Computed values

- Ni7Mn8O24 in P3: hybrid DFT (HSE06) ΔEf -1.53 eV atom⁻¹
- CuPdZr2 in P4/mmm: DFT (PBEsol) ΔEf -0.37 eV atom⁻¹
- SiTc in P213: DFT (r2SCAN) ΔEf -0.52 eV atom⁻¹
- C6Nb5V in P-3m1: r²SCAN+rVV10 ΔEf -0.66 eV atom⁻¹
- Be2Cu2O5 in Pm: DFT (r2SCAN) ΔEf -1.50 eV atom⁻¹
- Sc3SeSi in P21/m: DFT (r2SCAN) ΔEf -1.06 eV atom⁻¹
- Ta3Pb in Cmcm: DFT (PBEsol) ΔEf 0.23 eV atom⁻¹
- CoRhP in P4/nmm: DFT (r2SCAN) ΔEf -0.60 eV atom⁻¹
- AuO2 in P42/mnm: DFT (r2SCAN) ΔEf 0.11 eV atom⁻¹
- Al25LaO38 in P-6m2: hybrid DFT (HSE06) ΔEf -3.06 eV atom⁻¹
- CoCsH3K in Pnnm: DFT (r2SCAN) ΔEf -0.02 eV atom⁻¹
- AgNb4 in I4/m: rev-vdW-DF2 (remark: doubtful: it includes the strain energy of another functional's geometry) ΔEf 0.18 eV atom⁻¹
- As3Ba2Bi2Sb in P1: vdW-DF-cx (remark: doubtful: it includes the strain energy of another functional's geometry) ΔEf -0.51 eV atom⁻¹
- CsMnO12P4 in P21: r²SCAN+U ΔEf -2.41 eV atom⁻¹
- RbSSnTe2 in P-1: DFT (LDA) (remark: doubtful: it includes the strain energy of another functional's geometry) ΔEf -0.54 eV atom⁻¹
- AsSc2Te in R-3m: DFT (r2SCAN) ΔEf -1.51 eV atom⁻¹
- AuCo8Zr3 in P3m1: DFT (r2SCAN) ΔEf -0.21 eV atom⁻¹
- tetragonal Br5CsPb2: vdW-DF-cx ΔEf -1.19 eV atom⁻¹
- KCuRuF6 in C2: DFT (r2SCAN) ΔEf -2.14 eV atom⁻¹
- ScNb2Ru3 in P4/mmm: DFT (r2SCAN) ΔEf -0.47 eV atom⁻¹
- Hf4GaC2Bi in P-6m2: DFT (r2SCAN) ΔEf -0.74 eV atom⁻¹
- HgTeTl2 in R-3m: r²SCAN+rVV10 ΔEf -0.23 eV atom⁻¹
- CuPt-ordered InGaAs2 in R3m: r²SCAN+rVV10 ΔEf -0.37 eV atom⁻¹
- Nb4NiP in P4/mcc: DFT (r2SCAN) ΔEf -0.50 eV atom⁻¹
- ordered Ge0.75Si0.25O2 in Immm: HSEsol ΔEf -2.08 eV atom⁻¹
- PdPt5S12 in C2/m: r²SCAN+D3(BJ) ΔEf -0.47 eV atom⁻¹
- FeCo2 in P4/mmm: DFT (r2SCAN) ΔEf -0.14 eV atom⁻¹
- Al2InPt9 in P4/mmm: DFT (r2SCAN) ΔEf -0.62 eV atom⁻¹
- C9H10O4 in P-1: r²SCAN+rVV10 ΔEf -0.37 eV atom⁻¹
- KZnSbSe3 in P21/m: r²SCAN+rVV10 ΔEf -0.79 eV atom⁻¹
- O6Si2Zr in C2/c: DFT (r2SCAN) ΔEf -3.23 eV atom⁻¹
- GeNi3Pt2Si3 in Amm2: optB88-vdW (remark: doubtful: it includes the strain energy of another functional's geometry) ΔEf -0.29 eV atom⁻¹